| Formula | Symmetry | Method | Result |
|---|---|---|---|
| Ti5Ga3O | P63/mcm | r²SCAN | unit cell volume (18 atoms) 259.6 Å³ |
| Co-Pd-Ni compound Co₃Pd₅Ni₂ | P3m1 | GGA-PBE | unit cell volume 133.6 Å³; number of formula units Z 1; volume per atom 13.36 Å³ |
| NbPt6Zn | P4/mmm | r²SCAN | unit cell volume (8 atoms) 121.9 Å³ |
| MgGeSe₃ | Pnma | GGA-PBEsol | unit cell volume (20 atoms) 428.8 Å³ |
| tetragonal AlPt₃ | P4/mbm | PET-OMat-S (machine-learned potential) | unit cell volume 241.4 Å³; number of formula units Z 4; volume per atom 15.09 Å³ |
| Al₁₂Cu₄IrAgPt₂ | Cm | HSE | unit cell volume (Z = 2) 621.9 Å³ |
| HfZnCuLiS₄ | P222 | HSE | unit cell volume (Z = 1) 165.5 Å³ |
| YbMg₂SbBi | P3m1 | GGA-PBE | unit cell volume (Z = 1) 146.7 Å³; volume per atom 29.34 Å³ |
| scandium gallium aluminum nitride ScGaAl₂N₄ | C2/m | GGA-PBEsol | unit cell volume 149.3 Å³; number of formula units Z 2 |
| sodium manganese indium telluride NaMn₂InTe₄ | I-42m | GGA-PBE | unit cell volume 551.0 Å³; number of atoms in the cell 16 |
| Mn4CrO5(OH)5 | Cm | r2SCAN+rVV10 | unit cell volume (Z = 2) 359.6 Å³ |
| Ga₂BaSiTe₆ | P1 | r2SCAN+rVV10 | unit cell volume 332.3 Å³; number of atoms in the cell 10 |
| Au-Cu compound Au₂Cu | I4/mmm | SevenNet-0 (machine-learned potential) | unit cell volume (6 atoms) 96.44 Å³; volume per atom 16.07 Å³ |
| SnAlInCdN₄ | I-4 | r²SCAN | unit cell volume 224.5 Å³; number of formula units Z 2 |
| Ta-Al compound TaAl₂ | P4/mmm | HSE | unit cell volume 63.37 Å³; number of formula units Z 1; volume per atom 21.12 Å³ |
| sodium silicide NaSi₆ | Cmcm | HSE03 | unit cell volume 531.6 Å³; number of atoms in the cell 28 |